Sr8Bi5I (I-4)
functional: HSE06
frequency of the highest optical mode at Γ calculated with the HSE06 hybrid functional, neglecting LO–TO splitting: 134 cm-1
HSE06 I_IR of the most intense line: 724 km/mol per formula unit
total IR intensity per unit volume (HSE06): 4.09 km/mol per Å³
fraction of the total IR intensity in the strongest line (HSE06): 33 %
HSE06 frequency of the most intense IR mode: 97 cm-1